Simulation summary

Q: What does r2SCAN give for Sc3Cu2Ga3 (space group Cmcm)?
A: The unit cell volume (Z = 4) is 553.0 Å³.

Task: estimate the PBE result for Si₅GeC₄ (space group #8).
Answer: unit cell volume 255.3 Å³ and number of atoms in the cell 20

Task: estimate the LDA result for Zr₂TaC₃ (space group #164).
Answer: unit cell volume 71.44 Å³, number of atoms in the cell 6 and volume per atom 11.91 Å³

Task: estimate the r2SCAN result for wolframite-type magnesium wolframate.
Answer: unit cell volume 131.2 Å³, number of formula units Z 2 and volume per atom 10.93 Å³

Task: estimate the r²SCAN+rVV10 result for Li₂CdTe₂ (space group #160).
Answer: unit cell volume (hexagonal axes) 415.1 Å³ and number of atoms in the cell 15

Q: What does r2SCAN give for InIrO₄ (space group #13)?
A: The unit cell volume (12 atoms) is 141.2 Å³.

Q: What does r2SCAN give for Y₃GaAlN₅ (space group #107)?
A: The unit cell volume is 261.1 Å³ and the number of formula units Z is 2.

Q: What does PET-MAD-S 1.6 (machine-learned potential) give for WMo₂O₆ (space group #136)?
A: The unit cell volume (Z = 2) is 198.7 Å³ and the volume per atom is 11.04 Å³.

Q: What does r²SCANh give for Cs2CrO4 (space group Pnma)?
A: The unit cell volume (Z = 4) is 593.9 Å³.

Task: estimate the PET-MAD-S 1.6 (machine-learned potential) result for HgInAsS (space group #160).
Answer: unit cell volume (hexagonal axes, Z = 3) 329.0 Å³ and volume per atom 27.42 Å³

Q: What does HSE06 give for BePtO₃ (space group #167)?
A: The unit cell volume (hexagonal axes, 30 atoms) is 276.3 Å³ and the volume per atom is 9.210 Å³.

Task: estimate the r2SCAN result for Sr₂Pt₇AlAs₃ (space group #119).
Answer: unit cell volume (Z = 2) 483.3 Å³

Task: estimate the r2SCAN result for BaHF (space group F-43m).
Answer: unit cell volume (Z = 4) 245.2 Å³ and volume per atom 20.43 Å³

Task: estimate the PBEsol result for Cu₂Ga₂Te₃S (space group #5).
Answer: unit cell volume (16 atoms) 390.8 Å³

Task: estimate the vdW-DF3-opt2 result for cubic Laves phase ZrMo₂.
Answer: unit cell volume 432.5 Å³ and number of formula units Z 8

Task: estimate the r²SCAN+U result for Tl₂CeBr₅ (space group #62).
Answer: unit cell volume 1062 Å³ and number of atoms in the cell 32

Q: What does r²SCAN+U give for chromous fluoride (space group #14)?
A: The unit cell volume is 78.36 Å³ and the number of formula units Z is 2.

Task: estimate the r2SCAN result for TaIn₂ (space group #180).
Answer: unit cell volume (Z = 3) 187.5 Å³ and volume per atom 20.83 Å³

Task: estimate the r2SCAN result for YSbO₄ (space group #13).
Answer: unit cell volume (12 atoms) 151.4 Å³ and volume per atom 12.62 Å³

Q: What does LAK give for indium mononitride (space group #187)?
A: The unit cell volume is 26.95 Å³ and the number of formula units Z is 1.

Task: estimate the PBEsol result for PtSnS (space group #29).
Answer: unit cell volume (Z = 4) 228.3 Å³

Q: What does LDA give for Sb₂POBr (space group #129)?
A: The unit cell volume (10 atoms) is 213.6 Å³ and the volume per atom is 21.36 Å³.

Task: estimate the MS-PBEl result for Ca₄SSe₃ (space group #166).
Answer: unit cell volume (hexagonal axes) 632.0 Å³ and number of formula units Z 3

Q: What does TM give for LaAuAs (space group P63/mmc)?
A: The unit cell volume is 139.0 Å³ and the number of atoms in the cell is 6.